Calculated properties

Within DFT-r2SCAN, AgMgCo2Hf8 (#139) (remark: another spin order may be lower) is found to have a net moment per formula unit of 1.78 μB.

Cs3Cu2Br6 (I4/mmm) was studied in DFT-r2SCAN, where its magnetic moment equals 0.00 μB/formula unit.